| compound | symmetry | case | theory | remark | result |
|---|---|---|---|---|---|
| CoPdAu2In | P3m1, trigonal | uniaxial ε_[0001] = +2%, ε⊥ = 0 | r2SCAN meta-GGA | - | density of states within about 0.4 eV of the Fermi level 0.470 states/eV per atom; largest spin moment on one atom 2.141 μB; energy relative to the unstrained cell 3.898 meV/atom; uniaxial stress, positive in tension 3.090 GPa |
| Y6Cu4AgAu | I4/mmm | - | DFT-LDA | - | density of states within about 0.4 eV of the Fermi level 0.734 states/eV per atom |
| Sc4PdGa3 | Pmm2, orthorhombic | Hf on the Sc site (Hf_Sc) (next to 7 Ga), substituted fraction x = 1/16 | HSEsol | - | density of states within about 0.4 eV of the Fermi level 0.531 states/eV per atom |
| USbBi | P4/nmm, tetragonal | under biaxial strain of +1.2% in the (001) plane | DFT-LDA | - | density of states within about 0.4 eV of the Fermi level 2.373 states/eV per atom; largest spin moment on one atom 1.962 μB |
| CaInPd2 | P4/mmm, tetragonal | - | r2SCAN meta-GGA | - | density of states within about 0.4 eV of the Fermi level 0.334 states/eV per atom; highest zone-centre vibration of the computed cell 256.6 cm⁻¹; energy of mixing from CaPd and InPd in the Pm-3m structure -58.66 meV/atom |
| Ti3TaC3 | Cmcm, orthorhombic | - | AM05 | - | density of states within about 0.4 eV of the Fermi level 0.369 states/eV per atom |
| YCu4 | Fmmm | Zr substituting for Y, 1 in 6 | r2SCAN meta-GGA | - | density of states within about 0.4 eV of the Fermi level 0.445 states/eV per atom |
| CaAu5Ga2 | Immm, orthorhombic | - | r2SCAN-L | - | density of states within about 0.4 eV of the Fermi level 0.372 states/eV per atom |
| LaRuGeSi2 | I4mm, tetragonal | - | HSE06 hybrid DFT | - | density of states within about 0.4 eV of the Fermi level 0.294 states/eV per atom |
| Ti2Pt3Cu3 | R32, rhombohedral | Pd on the Pt site (Pd_Pt), substituted fraction x = 1/12 | vdW-DF2 | - | density of states within about 0.4 eV of the Fermi level 0.425 states/eV per atom |
| Sc4CoPd2Zn | R-3m, rhombohedral | neutral vacant Sc site (Va_Sc) (next to 3 Co, 4 Pd, 6 Sc and 1 Zn), supercell of 32 atoms | HSEsol | - | density of states within about 0.4 eV of the Fermi level 0.444 states/eV per atom |
| CaGa4 | I4/mmm, tetragonal | Na on the Ca site (Na_Ca), substituted fraction x = 1/9 | r2SCAN meta-GGA | doubtful | density of states within about 0.4 eV of the Fermi level 0.229 states/eV per atom |
| Ni6Au2SnPb11 | Pm, monoclinic | - | SOGGA11 | - | density of states within about 0.4 eV of the Fermi level 0.498 states/eV per atom |
| Sc3Pt2Zn9 | C2/m, monoclinic | neutral vacant Sc site (Va_Sc) (next to 4 Pt and 12 Zn), supercell of 28 atoms | BEEF-vdW | - | density of states within about 0.4 eV of the Fermi level 0.514 states/eV per atom |
| dizirconium silicide | I4/mcm, tetragonal | - | optB88-vdW | - | density of states within about 0.4 eV of the Fermi level 0.605 states/eV per atom |
| TiWMo2Si2Ge6 | Imm2, orthorhombic | - | r2SCAN meta-GGA | - | density of states within about 0.4 eV of the Fermi level 0.305 states/eV per atom |